Computed values

PET-OMat-S+D3(BJ) (machine-learned potential) gives Si2CN4 (space group Aea2) a unit-cell volume (Z = 4) of 370.8 Å³.
HSE03 gives SnC (space group Imm2) a unit-cell volume of 194.0 Å³ and a number of formula units Z of 6.
r2SCAN+U+rVV10 predicts that MnGe2O6 (space group P4_2/mnm, no. 136) has a unit-cell volume of 166.5 Å³, a number of atoms in the cell of 18 and a volume per atom of 9.250 Å³.
MACE-MPA-0 (machine-learned potential) predicts that HfWO4 (space group Pc, no. 7) has a unit-cell volume (12 atoms) of 140.8 Å³.
r2SCAN+rVV10 gives LaBi6SbS12 (space group P21/m) a unit-cell volume (Z = 2) of 993.2 Å³.
r2SCAN predicts that ScGa2N3 (space group Imm2, no. 44) has a unit-cell volume (156 atoms) of 1783 Å³.
PBEsol predicts that MoAl12 (space group Im-3, no. 204) has a unit-cell volume (26 atoms) of 427.9 Å³.
BLYP predicts that BaSrSi (space group Pnma, no. 62) has a unit-cell volume of 456.8 Å³ and a number of atoms in the cell of 12.
r2SCAN predicts that ZrTiWMn3 (space group P6_3mc, no. 186) has a unit-cell volume of 187.0 Å³, a number of formula units Z of 2 and a volume per atom of 15.58 Å³.
HSE06 gives Hg2Mg2Se3Te (space group P-4m2, no. 115) a unit-cell volume of 233.9 Å³, a number of formula units Z of 1 and a volume per atom of 29.24 Å³.
PBEsol predicts that cubic Laves phase SrRh2 has a unit-cell volume (Z = 8) of 443.6 Å³.
r2SCAN+SOC predicts that rocksalt ScN has a unit-cell volume of 91.00 Å³ and a number of formula units Z of 4.
MACE-MPA-0 (machine-learned potential) predicts that Cu2CdGeSeTe3 (space group Cm) has a unit-cell volume of 453.1 Å³ and a number of formula units Z of 2.
PBEsol+D3 predicts that Au2I4BrCl (space group Pm, no. 6) has a unit-cell volume of 248.8 Å³ and a number of atoms in the cell of 8.
r2SCAN+rVV10 gives MgMn2Rh2P4 (space group Cmcm) a unit-cell volume of 540.0 Å³ and a number of formula units Z of 4.
r2SCAN+U gives CoMn2ReO6 (space group R3, no. 146) a unit-cell volume (hexagonal axes) of 332.1 Å³, a number of formula units Z of 3 and a volume per atom of 11.07 Å³.
rev-vdW-DF2 gives GeSi2C2 (space group Imm2, no. 44) a unit-cell volume (20 atoms) of 271.0 Å³.
PBEsol predicts that HfZrMoN3 (space group I4mm, no. 107) has a unit-cell volume of 132.9 Å³ and a number of formula units Z of 2.
Stillinger-Weber (force field) predicts that CdHg3STe3 (space group Amm2) has a unit-cell volume of 501.6 Å³ and a number of atoms in the cell of 16.
r2SCAN predicts that Co6HfTaTiSi6 (space group Fmm2) has a unit-cell volume (Z = 4) of 761.1 Å³.
PBEsol predicts that InGaSTe (space group Pmn2_1, no. 31) has a unit-cell volume of 206.7 Å³ and a number of formula units Z of 2.
r2SCAN gives AlAsO4 (space group P2/c, no. 13) a unit-cell volume of 105.6 Å³, a number of atoms in the cell of 12 and a volume per atom of 8.800 Å³.
r2SCAN predicts that Ni3Sn4 (space group C2/m, no. 12) has a unit-cell volume of 248.4 Å³, a number of formula units Z of 2 and a volume per atom of 17.74 Å³.
r2SCAN+U predicts that SrMnTc2O6 (space group P4_2/nmc, no. 137) has a unit-cell volume of 463.6 Å³, a number of formula units Z of 4 and a volume per atom of 11.59 Å³.
PBEsol gives L12 Pt3In a unit-cell volume (Z = 1) of 63.67 Å³.
r2SCAN+U gives CaFe2O2(PO4)2 (space group Fddd) a unit-cell volume (120 atoms) of 1306 Å³.
r2SCAN predicts that cubic Laves phase LuIr2 has a unit-cell volume of 416.6 Å³ and a number of atoms in the cell of 24.
PBEsol gives Al2Cu3 (space group R-3m) a unit-cell volume (hexagonal axes) of 195.6 Å³, a number of formula units Z of 3 and a volume per atom of 13.04 Å³.
PBEsol predicts that Ta5Cr4 (space group I4/mmm) has a unit-cell volume (Z = 2) of 266.1 Å³.
r2SCAN+rVV10 gives YZnGa (space group P6_3/mmc, no. 194) a unit-cell volume (Z = 2) of 119.0 Å³.
HSE06 gives AgCd2AlTe4 (space group I-42m, no. 121) a unit-cell volume of 529.1 Å³ and a number of formula units Z of 2.
r2SCAN predicts that URhAl (space group P-62m, no. 189) has a unit-cell volume (9 atoms) of 170.3 Å³.